Computed values

At the DFT-HSE06 level, NbP2S8 (P-4n2, tetragonal) shows a computed direct gap E_g^dir of 2.49 eV and a computed E_g^SOC of 2.47 eV.

According to DFT-r2SCAN, Mg2GeS3 (P-3m1, trigonal) has an atomic volume of 18.6 A^3/atom.

At the DFT-r2SCAN level, CaRhIrGa2 (P4/nmm) shows an Im ε_inter at ħω = 0.5 eV of 68, an Im ε_inter at ħω = 0.75 eV of 52, an Im ε_inter at ħω = 1 eV of 30, an Im ε_inter at ħω = 1.25 eV of 25, an Im ε_inter at ħω = 1.5 eV of 31 and an Im ε_inter at ħω = 2 eV of 22.

At the DFT-r2SCAN level, AuPd6Nb (P4/mmm, tetragonal) shows an unscreened Drude plasma energy of 4.41 eV, a lowest unscreened intraband plasma energy over electric-field directions of 3.25 eV, a first (lowest) plasmon energy of 21.59 eV, a plasmonic quality factor −ε_1/ε_2 at 633 nm of 0.16, a percentage of solar radiation absorbed by an opaque slab of 37 % and a visible light transmission (VLT) through a 10 nm film of 11 %.